| formula | symmetry | functional | result |
|---|---|---|---|
| tetragonal Y3Ag2Al | P4/mmm | SCAN+rVV10 | unit cell volume (6 atoms) 139.4 Å³ |
| cubic BaTh31 | Pm-3m | GGA-PBEsol | volume of the conventional unit cell 977.0 Å³; number of formula units Z 1 |
| monoclinic CaN | C2/m | r2SCAN+rVV10 | cell volume 277.0 Å³; number of atoms in the cell 16 |
| tetragonal Sc3AlN4 | I4/mmm | PET-OMAD-S (machine-learned potential) | volume of the unit cell (16 atoms) 168.4 Å³ |
| Ca4Zn | I4/m | HSE | cell volume (Z = 2) 364.7 Å³ |
| Au3Zn | P4/mmm | HISS | cell volume V 66.34 Å³; number of atoms in the cell 4 |
| SrTlO6I | P312 | rSCAN | volume of the unit cell 137.3 Å³; number of atoms in the cell 9 |
| MoBiAs | Cmc21 | r2SCAN+rVV10 | unit cell volume 248.5 Å³; number of formula units Z 4; volume per atom 20.71 Å³ |
| Rb2Li6Pd | Fm-3m | r²SCAN | unit cell volume 1160 Å³; number of atoms in the cell 36; volume per atom 32.22 Å³ |
| IrPt2Cu | Pmmm | GGA-PBEsol | unit cell volume 55.91 Å³; number of formula units Z 1 |
| hexagonal RbCd2Zn2Sb3 | P63/mmc | r2SCAN+rVV10 | conventional cell volume (16 atoms) 475.2 Å³ |
| rhombohedral LiTiC2O6 | R32 | GGA-PBE | unit-cell volume (hexagonal axes) 305.2 Å³; number of formula units Z 3; volume per atom 10.17 Å³ |